Calculated properties

| Crystal | Symmetry | System | Theory | Result |
|---|---|---|---|---|
| triclinic SeOF2 | P1, #1 | at a pressure of 1 GPa | rVV10 | longest O bond length in the first coordination shell 1.618 Å; dilatation ΔV/V -6.789 % |
| triclinic ZnCuMo2O8 (zinc copper molybdenum oxide) | P-1, #2 | at a pressure of 8 GPa | r2SCAN | longest O bond length in the first coordination shell 2.175 Å; dilatation ΔV/V -8.555 % |
| orthorhombic MgZn5O6 (magnesium zinc oxide) | C222, #21 | (010) plane strained biaxially by +0.8% | r2SCAN | longest O bond length in the first coordination shell 1.981 Å; strain along the (010) plane normal -1.263 % |